First-principles data

- Zr2GaC (space group P63/mmc): DFT-r2SCAN ratio of absorption cross-section to particle volume for a small sphere suspended in water at wavelengths of 400 to 700 nm 15 μm²/μm³, ratio of absorption cross-section to particle volume for a small sphere suspended in water at wavelengths of 700 to 1350 nm 5.8 μm²/μm³
- cubic Ba2MgRuO6 (space group Fm-3m): DFT-r2SCAN ratio of absorption cross-section to particle volume for a small sphere suspended in water at wavelengths of 400 to 700 nm 19 μm²/μm³, ratio of absorption cross-section to particle volume for a small sphere suspended in water at wavelengths of 700 to 1350 nm 1.4 μm²/μm³
- monoclinic Y6AsTe3Se2 (space group C2/m): r2SCAN+rVV10 ratio of absorption cross-section to particle volume for a small sphere suspended in water at wavelengths of 400 to 700 nm 24 μm²/μm³, ratio of absorption cross-section to particle volume for a small sphere suspended in water at wavelengths of 700 to 1350 nm 12 μm²/μm³
- orthorhombic Ca3La3Pt4 (space group Amm2): DFT-r2SCAN ratio of absorption cross-section to particle volume for a small sphere suspended in water at wavelengths of 400 to 700 nm 21 μm²/μm³, ratio of absorption cross-section to particle volume for a small sphere suspended in water at wavelengths of 700 to 1350 nm 5.9 μm²/μm³
- orthorhombic Ag4In2Ga5 (space group Immm): DFT-r2SCAN ratio of absorption cross-section to particle volume for a small sphere suspended in water at wavelengths of 400 to 700 nm 7.6 μm²/μm³, ratio of absorption cross-section to particle volume for a small sphere suspended in water at wavelengths of 700 to 1350 nm 1.8 μm²/μm³
- orthorhombic NaPdPb (space group Fmmm): DFT-r2SCAN ratio of absorption cross-section to particle volume for a small sphere suspended in water at wavelengths of 400 to 700 nm 21 μm²/μm³, ratio of absorption cross-section to particle volume for a small sphere suspended in water at wavelengths of 700 to 1350 nm 6.1 μm²/μm³
- monoclinic CoNi2As4 (space group C2/m): DFT-r2SCAN ratio of absorption cross-section to particle volume for a small sphere suspended in water at wavelengths of 400 to 700 nm 12 μm²/μm³, ratio of absorption cross-section to particle volume for a small sphere suspended in water at wavelengths of 700 to 1350 nm 4.3 μm²/μm³
- cubic V6NiPt (space group Pm-3): DFT-r2SCAN ratio of absorption cross-section to particle volume for a small sphere suspended in water at wavelengths of 400 to 700 nm 11 μm²/μm³, ratio of absorption cross-section to particle volume for a small sphere suspended in water at wavelengths of 700 to 1350 nm 2.6 μm²/μm³